DFT results

Ta3TiC4 (space group Pm-3m) | PBEsol+DMFT | electronic heat capacity coefficient γ: 5.904 mJ/(mol K²)
Al3AgBa (space group #107) | r2SCAN meta-GGA | energy above hull: 25 meV/atom | cohesive energy: 3.41 eV/atom | states at Fermi level: 0.43 per eV per atom | unenhanced Sommerfeld coefficient: 5.05 mJ/(mol K²) | density: 4.61 g/cm³
RhGaS3 (space group #62) | r2SCAN meta-GGA | isochoric heat capacity (50 K): 19.5 J/(mol K) | isochoric heat capacity (100 K): 52.5 J/(mol K) | isochoric heat capacity (200 K): 94.0 J/(mol K) | isochoric heat capacity (298 K): 109.0 J/(mol K) | isochoric heat capacity (600 K): 120.5 J/(mol K) | isochoric heat capacity (1000 K): 123.0 J/(mol K)
amorphous Zn-Sn-In-O (cation ratio Zn:Sn:In = 58:26:16) | r²SCAN+rVV10 (remark: a learned potential made the glass) | vibrational entropy at 300 K: 2.68 k_B per atom | zero-point energy: 61.2 meV/atom
Ga3Sm5 (space group #140) | r2SCAN meta-GGA | states at Fermi level: 0.84 per eV per atom | unenhanced Sommerfeld coefficient: 15.76 mJ/(mol K²) | density: 7.34 g/cm³ | net moment without 4f moments: 1.07 μB per formula unit
BeCaGe (space group #187) | r²SCAN, harmonic | ratio of the lowest phonon gap's upper edge to its lower (1 if there is no gap) by r2SCAN: 1.48 | zero-point energy by r2SCAN: 46.4 meV per atom | vibrational entropy at 298 K by r2SCAN: 78.6 J/(mol K)
Pt4IrNb5 (space group #123) | r2SCAN meta-GGA | energy above hull: 0.0 meV/atom | cohesive energy: 6.89 eV/atom | states at Fermi level: 0.59 per eV per atom | unenhanced Sommerfeld coefficient: 14.0 mJ/(mol K²) | density: 14.82 g/cm³ | formation energy with spin-orbit coupling: -0.686 eV/atom
Ga2Y4O9 (space group #14) | r²SCAN, quasi-harmonic to first order, at constant pressure, with the electrons' part, if any | heat capacity at constant pressure at 300 K by r2SCAN: 297 J/(mol K)